Simulation summary

DFT (PBE) run on FeCo3 [P-6m2, hexagonal] finished: total spin moment = 7.24 μB/formula unit
DFT (PBEsol) run on GaCo3Sc4 [P4/mmm, tetragonal] (remark: other calculations of this phase find no net moment) finished: total spin moment = 0.73 μB/formula unit
DFT-LDA run on Mo5V [Cmmm, orthorhombic] finished: total spin moment = 0.00 μB/formula unit
r2SCAN+rVV10 run on Ni3Pt3Ir [R-3, rhombohedral] (remark: another spin order may be lower) finished: total spin moment = 4.24 μB/formula unit
hybrid DFT (HSE06) run on SnCu2SeS2 [Cc, monoclinic] finished: total spin moment = 0.00 μB/formula unit
DFT (r2SCAN) run on Ru2HgO6 [P-31m, trigonal] finished: total spin moment = 0.00 μB/formula unit
WC run on MnAl [Pm-3m] (remark: another spin order may be lower) finished: total spin moment = 1.98 μB/formula unit
DFT (r2SCAN) run on Sc6NiS4 [Cmcm, orthorhombic] finished: total spin moment = 0.00 μB/formula unit